crystal  space group  system  theory  remark  top optical phonon [cm⁻¹]
ZrRuCoP₂  I-4m2  -  DFT (PBEsol)  without LO-TO splitting  514
H₈Zn₃P₂O₁₂  P2₁/c  -  hybrid DFT (HSE06)  without LO-TO splitting  3450
Ta₂MoSe₄Te₂  P3m1  -  rVV10  without LO-TO splitting  274
V₃O₆(AsO₄)  P-4m2  -  r²SCAN+rVV10  has imaginary modes; without LO-TO splitting  1014
SrCd₂Br₅Cl  Cm  -  DFT (r2SCAN)  without LO-TO splitting  193
ZrTaNb₂  Fm-3m  -  DFT (r2SCAN)  without LO-TO splitting  184
ordered In₀.₈Ga₀.₂N  I-4  -  DFT (r2SCAN)  without LO-TO splitting  614
Pb₃Sn₂SeTe₄  R-3m  +1.6% biaxial strain in (11-20), no Poisson relaxation  DFT (r2SCAN)  without LO-TO splitting  131
TmCoIn₅  P4/mmm  -  DFT (r2SCAN)  without LO-TO splitting  200
Al₄NP₂As  R3m  lattice parameters set to Ga₄NP₂As values  PET-OMat-S (machine-learned potential)  without LO-TO splitting  656
Ba2CrSbO6  Fm-3m  -  r²SCAN+U  without LO-TO splitting  744
CaZnOS  P6₃mc  -  DFT (PBEsol)  without LO-TO splitting  604
NaEu(CO₃)₂  Pmc2₁  -  DFT (r2SCAN)  has imaginary modes; without LO-TO splitting  1504
Nb2Ni  I4/mcm  +2.4% biaxial strain in the (100) plane, other dimensions held  DFT (r2SCAN)  without LO-TO splitting  282
Mn₂Al₃  P4₁32  -  DFT (r2SCAN)  without LO-TO splitting  367
Zr₃C₂  P-3m1  -1.5% (11-20) biaxial strain  DFT (r2SCAN)  without LO-TO splitting  576
Mg2Zn3Se4Te  Imm2  at 6 GPa  DFT (PBEsol)  without LO-TO splitting  363
CrH₁₆C₈O₂Br₂  P-1  -  r²SCAN+rVV10  without LO-TO splitting  3127
WMoRh2  Pmmm  -  hybrid DFT (HSE06)  without LO-TO splitting  250
Rb₃ReO₄  I-42m  lattice parameters set to Cs₃ReO₄ values  r²SCAN+D3(BJ)  without LO-TO splitting  833
Hg₄ZnS₄Te  Imm2  -  DFT (r2SCAN)  without LO-TO splitting  269
Ga₅P₃AsSb  R3m  -  DFT (r2SCAN)  without LO-TO splitting  374
MoVTe4  P-6m2  -  rVV10  without LO-TO splitting  277
CaZnSi₂O₆ clinopyroxene  -  -  DFT (r2SCAN)  without LO-TO splitting  1051